First-principles data

1. TaRh (P4/mmm): DFT-PBEsol cell volume V 30.74 Å³, number of atoms in the cell 2, volume per atom 15.37 Å³
2. V4Al5 (C2/m): DFT-r2SCAN cell volume V 265.5 Å³, number of formula units Z 2, volume per atom 14.75 Å³
3. CaMg2MnSe4 (Fmmm): DFT-HSE06 cell volume V 701.3 Å³, number of atoms in the cell 32, volume per atom 21.92 Å³
4. Ba2SrZnS4 (P2/m): r2SCAN+SOC cell volume V (8 atoms) 220.7 Å³
5. Pt6CuAgZn (Fmm2): HISS cell volume V (36 atoms) 531.7 Å³
6. Ba3MgNb2O9 (P-3m1): DFT-PBEsol cell volume V 203.2 Å³, number of formula units Z 1
7. Na2C2 (Immm): DFT-r2SCAN cell volume V (8 atoms) 144.8 Å³
8. Sr2IrO4 (I4/mmm): DFT-PBEsol cell volume V 190.0 Å³, number of formula units Z 2, volume per atom 13.57 Å³
9. Ruddlesden-Popper Ba2PbO4: PET-OMAD-S (machine-learned potential) cell volume V (Z = 2) 247.0 Å³
10. MoV (Cmmm): DFT-PBE cell volume V 58.44 Å³, number of atoms in the cell 4
11. BaSb2O6 (P-31m): CHGNet 0.3.0 (machine-learned potential) cell volume V (9 atoms) 146.1 Å³
12. MoIr2Cu (I4/mmm): DFT-r2SCAN cell volume V (Z = 2) 111.3 Å³, volume per atom 13.91 Å³
13. Mo2CrN3 (Cmc2_1): PET-OMat-S (machine-learned potential) cell volume V (Z = 4) 229.0 Å³
14. Ba5Nb4O15 (P-3m1): DFT-HSE06 cell volume V (Z = 1) 343.2 Å³
15. CsHf6O11N (C2/c): DFT-r2SCAN cell volume V 1398 Å³, number of formula units Z 4
16. ilmenite-type ZnSnO3 (R-3): DFT-r2SCAN cell volume V (hexagonal axes, Z = 6) 342.0 Å³
17. BaMn2Sb2 (I4/mmm): vdW-DF-cx cell volume V 257.1 Å³, number of formula units Z 2
18. Mn4Fe3Al (Fmmm): DFT-r2SCAN cell volume V (32 atoms) 401.6 Å³
19. MgCd2Zn2O5 (Cc): SevenNet-l3i5+D3(BJ) (machine-learned potential) cell volume V 548.5 Å³, number of formula units Z 4
20. Pb6HgS6Se (R3m): r2SCAN+rVV10 cell volume V (hexagonal axes, Z = 3) 1382 Å³
21. Cu2HgGa (P4/nmm): DFT-r2SCAN cell volume V (Z = 2) 119.7 Å³
22. Cr3Si-type Mo3Si: WC cell volume V (8 atoms) 116.3 Å³
23. Cs2GeF6 (Fm-3m): DFT-PBEsol cell volume V 704.5 Å³, number of atoms in the cell 36
24. CaPd3Ge2 (P6/mmm): DFT-r2SCAN cell volume V (6 atoms) 108.5 Å³
25. LaAlGe (I41md): DFT-r2SCAN cell volume V (Z = 4) 282.5 Å³, volume per atom 23.54 Å³
26. AsSbSeTe2 (R3m): PBE+D3(BJ) cell volume V (hexagonal axes) 412.5 Å³, number of formula units Z 3
27. Sc4PdNi2Cu (R-3m): MACE-MPA-0 (machine-learned potential) cell volume V (hexagonal axes, 24 atoms) 405.4 Å³
28. GeSiN2O (Cm): DFT-PBE cell volume V (Z = 4) 261.8 Å³
29. GaAlAsSb (P3m1): DFT-PBE cell volume V 106.7 Å³, number of formula units Z 1
30. ScGa2AlN4 (Pm): SevenNet-l3i5 (machine-learned potential) cell volume V 97.16 Å³, number of atoms in the cell 8
31. Rb4CrS4 (P42/nmc): r2SCAN+rVV10 cell volume V (Z = 2) 567.7 Å³
32. YW2CoO8 (P2): PBE+U cell volume V 300.2 Å³, number of formula units Z 2, volume per atom 12.51 Å³